Calculations on Te on Ta's site in amorphous Ta2O5 with DFT-HSE06 (remark: this method failed its lab check; a learned potential made the glass) yield a standard deviation over sites of the transition level above valence band (+1/0) of 0.40 eV, a standard deviation over sites of the transition level above valence band (0/-1) of 0.29 eV and a standard deviation over sites of the transition level above valence band (+1/-1) of 0.29 eV.

Calculations on the W_Hf defect in amorphous hafnium-silicon-oxygen (16.7 at.% Hf, 16.7 at.% Si and 66.7 at.% O) with DFT-HSE06 (remark: this method failed its lab check; a learned potential made the glass) yield a standard deviation over sites of the transition level above valence band (+2/+1) of 0.27 eV, a standard deviation over sites of the transition level above valence band (+1/0) of 0.17 eV and a standard deviation over sites of the transition level above valence band (0/-1) of 0.19 eV.

Calculations on the Cd_Hf defect in amorphous aluminum-hafnium-oxygen (25 at.% Al, 12.5 at.% Hf and 62.5 at.% O) with DFT-HSE06 (remark: this method failed its lab check; a learned potential made the glass) yield a standard deviation over sites of the transition level above valence band (0/-1) of 0.40 eV, a standard deviation over sites of the transition level above valence band (-1/-2) of 0.20 eV and a standard deviation over sites of the transition level above valence band (0/-2) of 0.17 eV.

With DFT-HSE06, we obtain for Os on In's site in amorphous InGaZnO4 (remark: this method failed its lab check; a learned potential made the glass; often metastable) a standard deviation over sites of the transition level above valence band (+1/0) of 0.23 eV, a standard deviation over sites of the transition level above valence band (0/-1) of 0.26 eV and a standard deviation over sites of the transition level above valence band (+1/-1) of 0.06 eV.

Calculations on vanadium replacing silicon in amorphous sodium-silicon-oxygen (22.2 at.% Na, 22.2 at.% Si and 55.6 at.% O) with DFT-HSE06 (remark: this method failed its lab check; a learned potential made the glass; HSE06 spreads holes too much in silica; often metastable) yield a standard deviation over sites of the transition level above valence band (-1/-2) of 0.56 eV.

Calculations on the Auᵢ defect in a-Si₃N₄ with DFT-HSE06 (remark: this method failed its lab check in oxides; a learned potential made the glass) yield a standard deviation over sites of the transition level above valence band (+2/+1) of 0.19 eV, a standard deviation over sites of the transition level above valence band (+1/0) of 0.37 eV, a standard deviation over sites of the transition level above valence band (0/-1) of 0.62 eV and a standard deviation over sites of the transition level above valence band (+1/-1) of 0.47 eV.

Calculations on the Cl_O defect in amorphous gallium-oxygen (40 at.% Ga and 60 at.% O) with DFT-HSE06 (remark: this method failed its lab check; a learned potential made the glass; only 3 of 6 sites gave a value; often metastable) yield a standard deviation over sites of the transition level above valence band (+1/0) of 0.17 eV.

With DFT-HSE06, we obtain for the S_O defect in amorphous hafnium-silicon-nitrogen-oxygen (18.2 at.% Hf, 18.2 at.% Si, 18.2 at.% N and 45.5 at.% O) (remark: this method failed its lab check in oxides; a learned potential made the glass) a standard deviation over sites of the transition level above valence band (+2/+1) of 0.62 eV and a standard deviation over sites of the transition level above valence band (+1/0) of 0.43 eV.

With DFT-HSE06, we obtain for V on Hf's site in amorphous HfO2 (remark: this method failed its lab check; a learned potential made the glass) a standard deviation over sites of the transition level above valence band (+1/0) of 0.24 eV, a standard deviation over sites of the transition level above valence band (0/-1) of 0.32 eV and a standard deviation over sites of the transition level above valence band (-1/-2) of 0.37 eV.

With DFT-HSE06, we obtain for the In_Si defect in amorphous silicon-nitrogen-oxygen (40 at.% Si, 40 at.% N and 20 at.% O) (remark: this method failed its lab check in oxides; a learned potential made the glass; the carrier often lies away from the defect) a standard deviation over sites of the transition level above valence band (-1/-2) of 0.69 eV.

With DFT-HSE06, we obtain for the Cuᵢ defect in amorphous aluminum-magnesium-oxygen (28.6 at.% Al, 14.3 at.% Mg and 57.1 at.% O) (remark: this method failed its lab check; a learned potential made the glass) a standard deviation over sites of the transition level above valence band (+2/+1) of 0.39 eV, a standard deviation over sites of the transition level above valence band (+1/0) of 0.41 eV, a standard deviation over sites of the transition level above valence band (0/-1) of 0.40 eV and a standard deviation over sites of the transition level above valence band (+1/-1) of 0.37 eV.

Calculations on Ti on Zr's site in amorphous Zr2Al2O7 with DFT-HSE06 (remark: this method failed its lab check; a learned potential made the glass) yield a standard deviation over sites of the transition level above valence band (0/-1) of 0.36 eV.